With DFT (r2SCAN), we obtain for RbDySe2 (R-3m) (remark: 4f levels left out) a theoretical bandgap of 2.34 eV.
With PET-OMAD-S (machine-learned potential), we obtain for ordered Cd0.5Mg0.5S (R3m) (remark: without LO-TO splitting) a highest Γ-point phonon frequency of 331 cm^-1.